First-principles data

Formula  Symmetry  System  Theory  Remark  Solution enthalpy referenced to the pure solute element [eV]
Hf₃Te₂  #139  Si in dilute solid solution  r2SCAN+rVV10  it replaces Te; with a chemical potential of -1.77 eV for the replaced atom  0.05